Computed values

Crystal	Symmetry	Method	Surface energy [J m-2]
(1 1 0) Ag$_2$BiCuSe$_4$ surface	I$\bar{4}$2m, #121	r2SCAN+rVV10	0.39